Computed values

Formula & Symmetry & System & Theory & Remark & Lattice thermal conductivity within one 100 nm grain (a) [W/(m K)] & Lattice thermal conductivity within one 100 nm grain (b) [W/(m K)] & Lattice thermal conductivity within one 100 nm grain (c) [W/(m K)] \\
\hline
CdCl2-type nickelous iodide & - & at a temperature of 600 K & r2SCAN+U+rVV10 & - & 2.5 & 2.5 & 0.28 \\
trigonal NaSr$_3$GdP$_3$O$_{12}$F & P$\bar{3}$, trigonal & at a temperature of 300 K & r2SCAN meta-GGA & - & 1.2 & 1.2 & 1.3 \\
trigonal BiSrSbO$_6$ & P$\bar{3}$1c, trigonal & at a temperature of 300 K & r2SCAN meta-GGA & - & 5.2 & 5.2 & 2.3 \\
olivine dicobalt silicate & - & at a temperature of 600 K & r2SCAN+U & - & 1.8 & 3.0 & 3.2 \\
ilmenite CdTiO3 & R-3 & at 300 K & r2SCAN meta-GGA & - & 4.0 & 4.0 & 3.4 \\
rhombohedral Cr$_8$GaZn$_3$S$_{16}$ & R3m, rhombohedral & at a temperature of 600 K & r2SCAN meta-GGA & metallic, and in good metals electrons carry most of the heat; the lattice part leaves out scattering by electrons, so may be too high & 4.6 & 4.6 & 4.8 \\
monoclinic CdAg$_2$SiTeS$_3$ & Cm, monoclinic & at a temperature of 300 K & r2SCAN meta-GGA & - & 0.52 & 0.48 & 0.45 \\
orthorhombic Nb$_8$SrO$_{14}$ & Pbam, orthorhombic & at a temperature of 600 K & r2SCAN meta-GGA & - & 1.4 & 1.6 & 2.4 \\
T′-neodymium copper oxide & I4/mmm, tetragonal & at a temperature of 600 K & r2SCAN meta-GGA & - & 3.7 & 3.7 & 1.8 \\
rhombohedral ZrCaN$_2$ & R$\bar{3}$m, rhombohedral & at a temperature of 300 K & r2SCAN meta-GGA & - & 11 & 11 & 5.5 \\
orthorhombic platinum(IV) fluoride & Fdd2, orthorhombic & at a temperature of 600 K & r2SCAN meta-GGA & - & 1.6 & 2.1 & 1.0 \\
tetragonal Zr$_2$La$_2$O$_5$Se$_2$ & I4/mmm, tetragonal & at a temperature of 300 K & r2SCAN meta-GGA & - & 5.9 & 5.9 & 1.5 \\
Y6MnSn2S14 & P3 & at 600 K & r2SCAN meta-GGA & - & 0.67 & 0.67 & 0.71 \\
3R-molybdenum(IV) telluride & - & at a temperature of 600 K & r2SCAN+rVV10 & - & 8.0 & 8.0 & 0.53 \\
hexagonal MoW$_3$Te$_6$Se$_2$ & P$\bar{6}$m2, hexagonal & at a temperature of 600 K & r2SCAN+rVV10 & - & 9.1 & 9.1 & 0.24 \\
monoclinic CrBa$_5$N$_5$ & C2/m, monoclinic & at a temperature of 300 K & r2SCAN+rVV10 & - & 2.2 & 2.1 & 0.90 \\